Simulation summary

In2SnO5 (space group Cmcm) | r2SCAN shifted to the HSE06 gap | refractive index n along [100] at λ = 589 nm 1.92 | b-axis refractive index at 589 nm 1.95 | n (E ∥ c, λ = 589 nm) 1.96
BiNiIO6 (space group P-31c) | r2SCAN shifted to the HSE06 gap | refractive index at 589 nm (E ⊥ c) 2.28 | n (E ∥ c, λ = 589 nm) 2.23
NaTaTeO6 (space group P-31c) | r2SCAN shifted to the HSE06 gap | refractive index at 589 nm (E ⊥ c) 1.97 | n (E ∥ c, λ = 589 nm) 1.80
PbCd4O5 (space group I4/m) | r2SCAN shifted to the HSE06 gap+SOC | refractive index at 589 nm (E ⊥ c) 2.80 | n (E ∥ c, λ = 589 nm) 3.26
Cs2Li3FeO4 (space group Ibam) | r2SCAN+U shifted to the HSE06 gap | refractive index n along [100] at λ = 589 nm 1.85 | b-axis refractive index at 589 nm 1.85 | n (E ∥ c, λ = 589 nm) 1.82
Cs3HgMn2Br9 (space group R3m) | r2SCAN+U+rVV10 shifted to the HSE06 gap | refractive index at 589 nm (E ⊥ c) 2.02 | n (E ∥ c, λ = 589 nm) 2.00
(NH4)2Fe3(P2O7)2·2H2O (space group P21/c) | r2SCAN+U+rVV10 shifted to the HSE06 gap | b-axis refractive index at 589 nm 1.64 | refractive index n for 589 nm light polarised at 14° to the c axis 1.65 | refractive index n at 24° from [100] (λ = 589 nm) 1.65
Rb3LuV2O8 (space group P-3m1) | r2SCAN shifted to the HSE06 gap | refractive index at 589 nm (E ⊥ c) 1.86 | n (E ∥ c, λ = 589 nm) 1.91
C13H14ClNO2S2 (space group P21) | r2SCAN+rVV10 shifted to the HSE06 gap | b-axis refractive index at 589 nm 1.73 | n (λ = 589 nm, E nearly ⊥ ab) 1.74 | refractive index n at 5° from [100] (λ = 589 nm) 1.95
ZrGeCl6 (space group C2/m) | r2SCAN+rVV10 shifted to the HSE06 gap | b-axis refractive index at 589 nm 2.03 | refractive index n for 589 nm light polarised at 35° to the c axis 2.24 | refractive index n at 52° from [100] (λ = 589 nm) 2.38
AgCu2F6 (space group P21/c) | r2SCAN shifted to the HSE06 gap | refractive index n for 589 nm light polarised at 43° to the c axis 1.81 | b-axis refractive index at 589 nm 2.07 | refractive index n at 25° from [100] (λ = 589 nm) 2.08
LiGeCl3 (space group R3m) | r2SCAN+rVV10 shifted to the HSE06 gap | refractive index at 589 nm (E ⊥ c) 1.86 | n (E ∥ c, λ = 589 nm) 1.83
PbMnPtO6 (space group P-31c) | r2SCAN shifted to the HSE06 gap | refractive index at 589 nm (E ⊥ c) 3.51 | n (E ∥ c, λ = 589 nm) 3.15
PmBiO2Br2 (space group P4mm) | r2SCAN+rVV10 shifted to the HSE06 gap | refractive index at 589 nm (E ⊥ c) 2.41 | n (E ∥ c, λ = 589 nm) 2.28
KNa3MoO5 (space group C2/m) | r2SCAN shifted to the HSE06 gap | b-axis refractive index at 589 nm 1.79 | refractive index along c* at a wavelength of 589 nm 1.81 | refractive index n along [100] at λ = 589 nm 1.98
RbTlCr2O8 (space group P-3) | r2SCAN shifted to the HSE06 gap | refractive index at 589 nm (E ⊥ c) 2.11 | n (E ∥ c, λ = 589 nm) 2.16
Cs2CaRuH6 (space group P-3m1) | r2SCAN shifted to the HSE06 gap | refractive index at 589 nm (E ⊥ c) 1.84 | n (E ∥ c, λ = 589 nm) 1.98
LiCa2AcSe4 (space group P2/m) | r2SCAN+rVV10 shifted to the HSE06 gap | refractive index n at 37° from [100] (λ = 589 nm) 2.42 | b-axis refractive index at 589 nm 2.43 | refractive index n for 589 nm light polarised at 19° to the c axis 2.46
Tl2SeI2Br4 (space group I4/m) | r2SCAN+rVV10 shifted to the HSE06 gap | refractive index at 589 nm (E ⊥ c) 3.00 | n (E ∥ c, λ = 589 nm) 3.75
Li5BS4 (space group Pmmn) | r2SCAN shifted to the HSE06 gap | refractive index n along [100] at λ = 589 nm 2.05 | b-axis refractive index at 589 nm 2.11 | n (E ∥ c, λ = 589 nm) 2.04
C18H26 (space group P-1) | r2SCAN+rVV10 shifted to the HSE06 gap | refractive index at 589 nm in a direction 8° from the b axis 1.61 | refractive index n at 18° from [100] (λ = 589 nm) 1.76 | n (λ = 589 nm, E nearly ⊥ ab) 1.87
Ba2MgSb2 (space group Ibam) | r2SCAN+rVV10 shifted to the HSE06 gap | refractive index n along [100] at λ = 589 nm 3.67 | b-axis refractive index at 589 nm 3.70 | n (E ∥ c, λ = 589 nm) 3.37
MgCd2UO6 (space group P21/c) | r2SCAN shifted to the HSE06 gap | refractive index n for 589 nm light polarised at 7° to the c axis 2.11 | b-axis refractive index at 589 nm 2.15 | refractive index at 589 nm nearly normal to the bc plane 2.15
C15H17BrO3S (space group P-1) | r2SCAN+rVV10 shifted to the HSE06 gap | refractive index at 589 nm in a direction 32° from the b axis 1.60 | refractive index n at 48° from [100] (λ = 589 nm) 1.81 | refractive index n for 589 nm light polarised at 32° to the c axis 1.95